At the DFT (PBEsol) level, MgP2H4 (space group Pna2_1) shows a magnetic moment per formula unit of 0.00 μB.
At the DFT (r2SCAN) level, zincochromite (zinc chromite) shows a net magnetic moment of 0.00 μB/formula unit.